Simulation summary

Formula & Symmetry & Functional & Result \\
\hline
orthorhombic NbVNi$_{4}$ & Cmmm & PET-OMat-S (machine-learned potential) & unit cell volume (Z = 2) 149.7 Å³; volume per atom 12.47 Å³ \\
monoclinic Ti$_{3}$Cr$_{2}$N$_{5}$ & C2/m & DFT-PBEsol & cell volume V 179.7 Å³; number of formula units Z 2 \\
ScTi2N & Cmmm & r2SCAN+rVV10 & conventional cell volume (Z = 2) 120.0 Å³ \\
hexagonal Ti$_{2}$ZnN & P6$_{3}$/mmc & DFT-r2SCAN & unit-cell volume 104.1 Å³; number of atoms in the cell 8; volume per atom 13.01 Å³ \\
tetragonal Cs$_{2}$Cu$_{2}$TiSe$_{4}$ & P4$_{2}$/mcm & r2SCAN+rVV10 & unit cell volume (Z = 2) 483.1 Å³ \\
Hf3MoRu2 & P4/mmm & DFT-PBEsol & cell volume 101.4 Å³; number of atoms in the cell 6 \\
SrCa2Sb2 & P-3m1 & DFT-r2SCAN & volume of the unit cell 183.3 Å³; number of formula units Z 1; volume per atom 36.66 Å³ \\
rock-salt SnSe & Fm$\bar{3}$m & PET-OMAD-S (machine-learned potential) & conventional cell volume 210.2 Å³; number of formula units Z 4 \\
Ba2MgIn3Sn4 & P-4m2 & DFT-r2SCAN & unit cell volume 311.9 Å³; number of formula units Z 1; volume per atom 31.19 Å³ \\
orthorhombic Mn$_{5}$Co$_{6}$Ga & Cmmm & DFT-r2SCAN & cell volume V (Z = 2) 274.3 Å³ \\
GaB3Sb4 & Pmm2 & DFT-HSE06 & cell volume V 162.1 Å³; number of atoms in the cell 8 \\
cubic MgTaRh$_{2}$ & Fm$\bar{3}$m & DFT-HSE06 & conventional cell volume 241.1 Å³; number of atoms in the cell 16 \\
orthorhombic Nb$_{3}$Mo$_{3}$CuAl & Pmm2 & DFT-r2SCAN & unit cell volume (Z = 1) 127.1 Å³ \\
tetragonal PbBiO$_{2}$I & I4mm & DFT-r2SCAN & unit-cell volume (10 atoms) 226.8 Å³; volume per atom 22.68 Å³ \\
tetragonal ordered Mg$_{2}$In$_{2.5}$Ga$_{0.5}$ & P4/mmm & DFT-r2SCAN & cell volume (10 atoms) 225.5 Å³; volume per atom 22.55 Å³ \\
trigonal Hf$_{2}$ZrSSe$_{5}$ & P3m1 & DFT (LDA) & conventional cell volume 207.1 Å³; number of atoms in the cell 9; volume per atom 23.01 Å³ \\
trigonal Ge$_{3}$Si$_{2}$C & P3m1 & DFT-r2SCAN & conventional cell volume 108.1 Å³; number of atoms in the cell 6 \\
MnBr2 & R-3m & r2SCAN+rVV10 & cell volume (hexagonal axes) 238.7 Å³; number of formula units Z 3 \\
cubic LiPt$_{2}$ & Fm$\bar{3}$m & DFT-r2SCAN & volume of the conventional unit cell (Z = 4) 173.0 Å³; volume per atom 14.42 Å³ \\
trigonal ScB$_{5}$N$_{6}$ & P3m1 & GFN1-xTB (tight binding) & volume of the unit cell (12 atoms) 119.9 Å³ \\
monoclinic SrP$_{3}$ & C2/m & DFT-HSE06 & unit cell volume (Z = 4) 358.9 Å³ \\
tetragonal MgZn$_{2}$WN$_{4}$ & I$\bar{4}$2m & DFT-PBEsol & unit cell volume 197.0 Å³; number of atoms in the cell 16 \\
tetragonal Sc$_{2}$PdAg & P4/mmm & DFT-r2SCAN & cell volume (Z = 1) 75.52 Å³; volume per atom 18.88 Å³ \\
Ag2Al & Cmmm & DFT-PBEsol & unit cell volume 193.1 Å³; number of atoms in the cell 12; volume per atom 16.09 Å³ \\